copper(I) dicyanamide (Cmcm), Li$_{i}$ center, in equilibrium with the host's decomposition products / r2SCAN+rVV10 with HSE06 band edges (remark: further charges may be stable) / formation energy at the VBM for charge state +1 -1.19 eV
Sc$_3$Mo$_2$Si$_3$ (P6$_3$/mcm) / DFT-r2SCAN / number of 3d electrons per scandium atom in filled states 2.0 / barycentre of the filled part of the Sc 3d band referenced to the Fermi energy -1.56 eV / number of 4d electrons per molybdenum atom in filled states 5.4 / barycentre of the filled part of the Mo 4d band referenced to the Fermi energy -2.47 eV / number of 3p electrons per silicon atom in filled states 3.0 / barycentre of the filled part of the Si 3p band referenced to the Fermi energy -3.03 eV
Ba$_2$Mn$_2$O$_5$ (Pbam) / DFT-HSE06 / maximum absolute site-projected moment within Mn spheres 3.23 μ_B
BaCa$_5$Te$_6$ (C2/m), self-trapped hole polaron / r2SCAN+rVV10 (remark: no self-trapped carrier was found) / polaron stabilization energy 0.00 eV